Simulation summary

Compound, Theory, Remark, Result
Pnma SrZrO3(010) on Fd-3m ZnRh2O4(100), r²SCAN+rVV10, -, ideal work of separation 1.96 J m-2; minimum atom–atom distance between film and substrate 1.95 angstrom; interface dipole potential -0.209 eV
Tl(0001)/B-terminated VB₂(0001) interface, r²SCAN+rVV10, -, ideal work of separation 1.74 J m-2; work of adhesion (limited to the metal's work of cohesion) 0.94 J m-2; contact angle θ 0 deg; interlayer distance at the interface 2.57 angstrom
rhombohedral Sb₂Te₃(0001)/orthorhombic GeS(100) stack, r²SCAN+rVV10, -, ideal work of separation 0.33 J m-2; minimum atom–atom distance between film and substrate 3.63 angstrom; interface dipole potential -0.03 eV
R-3c AlF3(01-12) on P3121 BeF2(10-10), r²SCAN+rVV10, -, ideal work of separation 2.15 J m-2; minimum atom–atom distance between film and substrate 1.55 angstrom; interface dipole potential 1.20 eV
rhombohedral HgIn(01-12)/zinc-blende BN(100) stack, r²SCAN+rVV10, this method failed a lab check: work of separation, ideal work of separation 0.95 J m-2
rhombohedral CaPdF₆(01-12)/polar orthorhombic ZrO₂(210) stack, r²SCAN+rVV10, -, ideal work of separation 1.07 J m-2; minimum atom–atom distance between film and substrate 2.13 angstrom; interface dipole potential 0.68 eV
RuAl(110) on CaO(110) (rock salt structure), r²SCAN+rVV10, this method failed a lab check: a work of adhesion's change between two substrates, ideal work of separation 1.72 J m-2; work of adhesion (limited to the metal's work of cohesion) 1.72 J m-2; contact angle θ 111 deg
orthorhombic BiTaO₄(110)/cubic BAs(110) stack, r²SCAN+rVV10, -, ideal work of separation 1.92 J m-2; minimum atom–atom distance between film and substrate 1.41 angstrom; interface dipole potential -1.09 eV
tetragonal AlInP₂(001) [zincblende (100)]/rock-salt NiO(100) stack, r²SCAN+rVV10, -, ideal work of separation 1.08 J m-2; minimum atom–atom distance between film and substrate 2.20 angstrom; interface dipole potential 0.265 eV
body-centered cubic Ta(110)/cubic Sc₂O₃(110) stack, r²SCAN+rVV10, this method failed a lab check: work of separation, ideal work of separation 1.93 J m-2
hexagonal YCu₅(10-10)/orthorhombic BiVO₄(001) stack, r²SCAN+rVV10, this method failed a lab check: work of separation, ideal work of separation 2.34 J m-2
Pnma GdAlO3(001) on R-3m CaCN2(01-12), r²SCAN+rVV10, -, ideal work of separation 1.60 J m-2; minimum atom–atom distance between film and substrate 2.22 angstrom; interface dipole potential 1.02 eV
cubic YbHg(110)/monoclinic AlNbO₄(110) stack, r²SCAN+rVV10, this method failed a lab check: work of separation, ideal work of separation 1.65 J m-2
"413 MAX phase AlTi₄N₃(0001)/B2 SmRh(110) stack, lattice match 3", r²SCAN+rVV10, -, ideal work of separation 3.48 J m-2; minimum atom–atom distance between film and substrate 2.40 angstrom; contact potential difference V_CPD 1.48 eV
bixbyite-type Pr₂O₃(110)/cubic K₂SiF₆(110) stack, r²SCAN+rVV10, -, ideal work of separation 0.53 J m-2; minimum atom–atom distance between film and substrate 2.48 angstrom; interface dipole potential -0.80 eV
"hexagonal GaN(10-10)/rhombohedral Ga₂O₃(01-12) stack, lattice match 3", r²SCAN+rVV10, -, ideal work of separation 1.36 J m-2; minimum atom–atom distance between film and substrate 1.91 angstrom; interface dipole potential -0.0249 eV
Ir(111)/Sc₂O₃(110) interface, r²SCAN+rVV10, this method failed a lab check: a work of adhesion's change between two substrates, ideal work of separation 1.54 J m-2; work of adhesion (limited to the metal's work of cohesion) 1.54 J m-2; contact angle θ 118 deg
monoclinic As₂Te₃(001)/orthorhombic Cu₃AsS₄(010) stack, r²SCAN+rVV10, -, ideal work of separation 0.318 J m-2; minimum atom–atom distance between film and substrate 2.46 angstrom; interface dipole potential -0.182 eV
"Fm-3m Ca(100) on Pm-3m Ba3SnO(100), fit 2", r²SCAN+rVV10, -, ideal work of separation 1.15 J m-2; minimum atom–atom distance between film and substrate 3.62 angstrom; contact potential difference V_CPD -0.178 eV
P-3m1 CaMg2N2(0001) on I41/amd YPO4(100), r²SCAN+rVV10, -, ideal work of separation 1.05 J m-2; minimum atom–atom distance between film and substrate 2.01 angstrom; interface dipole potential -1.80 eV
Pnnm PtGe2(101) on P-4m2 CdZnTe2(001) [zincblende (100)], r²SCAN+rVV10, this method failed a lab check: work of separation, ideal work of separation 0.85 J m-2
P63/mmc Ru(10-10) on Pm-3m SrZrO3(100), r²SCAN+rVV10, this method failed a lab check: work of separation, ideal work of separation 2.19 J m-2
Pd(111) on SrSnO3(001) (orthorhombic perovskite structure), r²SCAN+rVV10, this method failed a lab check: a work of adhesion's change between two substrates, ideal work of separation 1.59 J m-2; work of adhesion (limited to the metal's work of cohesion) 1.59 J m-2; contact angle θ 99 deg
body-centered cubic Na(110)/cubic V₃Sn(100) stack, r²SCAN+rVV10, -, ideal work of separation 1.23 J m-2; minimum atom–atom distance between film and substrate 3.12 angstrom; contact potential difference V_CPD -1.52 eV
Rh(001)/CaTiO₃(100) interface, r²SCAN+rVV10, this method failed a lab check: a work of adhesion's change between two substrates, ideal work of separation 1.43 J m-2; work of adhesion (limited to the metal's work of cohesion) 1.43 J m-2; contact angle θ 122 deg
TiSi₂(021) (Cmcm)/B2 PrHg(110) stack, r²SCAN+rVV10, -, ideal work of separation 2.34 J m-2; minimum atom–atom distance between film and substrate 2.57 angstrom; contact potential difference V_CPD 1.54 eV
D019 Ti₃Al(0001)/rhombohedral Bi(0001) stack, r²SCAN+rVV10, -, ideal work of separation 1.54 J m-2; minimum atom–atom distance between film and substrate 2.78 angstrom; contact potential difference V_CPD 0.00649 eV
3C-Ag(111)/orthorhombic CsCuO(110) stack, r²SCAN+rVV10, this method failed a lab check: work of separation, ideal work of separation 0.385 J m-2
tetragonal Hf₃Si₂(110)/orthorhombic Ca₂Si(001) stack, r²SCAN+rVV10, this method failed a lab check: work of separation, ideal work of separation 2.22 J m-2
cubic Laves phase LuIr₂(110)/α-CaF₂(110) stack, r²SCAN+rVV10, this method failed a lab check: work of separation, ideal work of separation 1.23 J m-2
"Pm-3m Ca3PN(110) on Pm-3m BaSnO3(110), fit 2", r²SCAN+rVV10, -, ideal work of separation 1.19 J m-2; minimum atom–atom distance between film and substrate 2.31 angstrom; interface dipole potential -2.44 eV
tetragonal Ba₂CaWO₆(112)/SiC(110) (F-43m) stack, r²SCAN+rVV10, -, ideal work of separation 2.09 J m-2; minimum atom–atom distance between film and substrate 1.67 angstrom; interface dipole potential -2.42 eV